{"compound": "NbW9", "space_group": "P-1", "method": "r2SCAN meta-GGA", "volume of the unit cell [Å³]": 160.8, "number of formula units Z": 1}
{"compound": "C₃₂H₃₄N₂O₂S₂", "space_group": "P1̄", "method": "r2SCAN+D3(BJ)", "conventional cell volume [Å³]": 645.1, "number of atoms in the cell": 72}
{"compound": "CrBaRbO₄", "space_group": "Ama2", "method": "r2SCAN+U", "cell volume (Z = 4) [Å³]": 529.2}
{"compound": "NbScGe", "space_group": "P4/nmm", "method": "PET-OMAD-S (machine-learned potential)", "cell volume [Å³]": 111.2, "number of atoms in the cell": 6}